Ga(010) bonded to wurtzite-type GaN(101̄0) by r²SCAN+rVV10 -> film–substrate separation 2.00 Å